Calculated properties

At the DFT-r2SCAN level, YFeBN in P4/nmm, #129 shows a volume of 12 Å³ per atom.